DFT results

With r2SCAN, we obtain for AgZn3InS5 in P1 (remark: signs depend on the cell's orientation) an ionic Pockels tensor component r11^ion of -0.97 pm/V, an ionic Pockels tensor component r31^ion of 0.65 pm/V, an ionic Pockels tensor component r53^ion of 0.55 pm/V, an ionic Pockels tensor component r21^ion of 0.63 pm/V, an ionic Pockels tensor component r62^ion of 0.51 pm/V and an ionic Pockels tensor component r13^ion of -0.04 pm/V.

With r2SCAN and r2SCAN+U, we obtain for trigonal CoInTeO6 in P312 (remark: signs depend on the cell's orientation) an ionic Pockels tensor component r22^ion of 0.15 pm/V and an ionic Pockels tensor component r41^ion of -0.19 pm/V.

With r2SCAN, we obtain for tetragonal ScSnNbO6 in P4_2nm (remark: signs depend on the cell's orientation) an ionic Pockels tensor component r33^ion of 3.61 pm/V, an ionic Pockels tensor component r13^ion of 0.43 pm/V and an ionic Pockels tensor component r51^ion of 0.28 pm/V.

Calculations on monoclinic P2Te2O9 in Cc with r2SCAN (remark: signs depend on the cell's orientation) yield an ionic Pockels tensor component r33^ion of 3.38 pm/V, an ionic Pockels tensor component r51^ion of -1.04 pm/V, an ionic Pockels tensor component r62^ion of -0.69 pm/V, an ionic Pockels tensor component r31^ion of -0.58 pm/V, an ionic Pockels tensor component r21^ion of -0.12 pm/V and an ionic Pockels tensor component r23^ion of -0.57 pm/V.

With r2SCAN, we obtain for Zn3B7O13Cl boracite (remark: signs depend on the cell's orientation) an ionic Pockels tensor component r33^ion of -0.65 pm/V, an ionic Pockels tensor component r22^ion of 0.08 pm/V, an ionic Pockels tensor component r13^ion of 0.16 pm/V and an ionic Pockels tensor component r51^ion of 0.11 pm/V.

Calculations on rhombohedral HgGa4P4Se in R3m with r2SCAN (remark: signs depend on the cell's orientation) yield an ionic Pockels tensor component r22^ion of 1.92 pm/V, an ionic Pockels tensor component r51^ion of 1.50 pm/V, an ionic Pockels tensor component r33^ion of 0.55 pm/V and an ionic Pockels tensor component r13^ion of -0.36 pm/V.

With r2SCAN, we obtain for monoclinic BiGeF7 in P2_1 (remark: signs depend on the cell's orientation) an ionic Pockels tensor component r12^ion of -1.70 pm/V, an ionic Pockels tensor component r22^ion of -1.89 pm/V, an ionic Pockels tensor component r61^ion of -1.24 pm/V, an ionic Pockels tensor component r43^ion of -0.98 pm/V, an ionic Pockels tensor component r32^ion of -0.36 pm/V and an ionic Pockels tensor component r63^ion of -0.19 pm/V.

With r2SCAN, we obtain for orthorhombic AgTaP2O6(P2O7) in P2_12_12_1 (remark: signs depend on the cell's orientation) an ionic Pockels tensor component r52^ion of 1.19 pm/V, an ionic Pockels tensor component r63^ion of -1.06 pm/V and an ionic Pockels tensor component r41^ion of 0.45 pm/V.

With r2SCAN, we obtain for triclinic Ca4Ti4GeSi3O20 in P1 (remark: signs depend on the cell's orientation) an ionic Pockels tensor component r22^ion of -30.7 pm/V, an ionic Pockels tensor component r21^ion of 15.6 pm/V, an ionic Pockels tensor component r62^ion of 11.7 pm/V, an ionic Pockels tensor component r12^ion of -11.1 pm/V, an ionic Pockels tensor component r61^ion of -6.45 pm/V and an ionic Pockels tensor component r11^ion of 6.24 pm/V.

Calculations on tetragonal Al2GeSe in I-42d with r2SCAN (remark: signs depend on the cell's orientation) yield an ionic Pockels tensor component r63^ion of 0.00 pm/V and an ionic Pockels tensor component r41^ion of -0.24 pm/V.

Calculations on orthorhombic SrB5O7F3 in Cmc2_1 with r2SCAN (remark: signs depend on the cell's orientation) yield an ionic Pockels tensor component r51^ion of 0.56 pm/V, an ionic Pockels tensor component r13^ion of 0.34 pm/V, an ionic Pockels tensor component r33^ion of -0.07 pm/V, an ionic Pockels tensor component r42^ion of -0.05 pm/V and an ionic Pockels tensor component r23^ion of 0.27 pm/V.

Calculations on monoclinic Mg2ZnTe3 in Cc with r2SCAN and r2SCAN+rVV10 (remark: signs depend on the cell's orientation) yield an ionic Pockels tensor component r33^ion of -0.10 pm/V, an ionic Pockels tensor component r62^ion of -0.06 pm/V, an ionic Pockels tensor component r11^ion of 0.06 pm/V, an ionic Pockels tensor component r21^ion of -0.10 pm/V, an ionic Pockels tensor component r42^ion of 0.04 pm/V and an ionic Pockels tensor component r23^ion of 0.06 pm/V.

Calculations on lizardite-1T (Mg3Si2O5(OH)4) with r2SCAN and r2SCAN+rVV10 (remark: signs depend on the cell's orientation) yield an ionic Pockels tensor component r33^ion of 1.64 pm/V, an ionic Pockels tensor component r13^ion of 0.46 pm/V, an ionic Pockels tensor component r11^ion of 0.06 pm/V and an ionic Pockels tensor component r51^ion of -0.17 pm/V.

Calculations on hexagonal Ba4OCl6 in P6_3mc with r2SCAN and r2SCAN+rVV10 (remark: signs depend on the cell's orientation) yield an ionic Pockels tensor component r13^ion of -0.55 pm/V, an ionic Pockels tensor component r33^ion of -0.14 pm/V and an ionic Pockels tensor component r51^ion of -0.29 pm/V.

Calculations on orthorhombic ordered Mg0.75Hg0.25Se in Pmn2_1 with r2SCAN and r2SCAN+rVV10 (remark: signs depend on the cell's orientation) yield an ionic Pockels tensor component r33^ion of -1.22 pm/V, an ionic Pockels tensor component r13^ion of 1.03 pm/V, an ionic Pockels tensor component r51^ion of 0.68 pm/V, an ionic Pockels tensor component r23^ion of 0.60 pm/V and an ionic Pockels tensor component r42^ion of 0.49 pm/V.

Calculations on tetragonal Na4SnSe4 in P-42_1c with r2SCAN and r2SCAN+rVV10 (remark: signs depend on the cell's orientation) yield an ionic Pockels tensor component r41^ion of -0.20 pm/V and an ionic Pockels tensor component r63^ion of 0.29 pm/V.

With r2SCAN and r2SCAN+rVV10, we obtain for trigonal WMo3Se2S6 in P3m1 (remark: signs depend on the cell's orientation) an ionic Pockels tensor component r33^ion of -0.01 pm/V, an ionic Pockels tensor component r22^ion of -0.01 pm/V, an ionic Pockels tensor component r51^ion of 0.00 pm/V and an ionic Pockels tensor component r13^ion of 0.00 pm/V.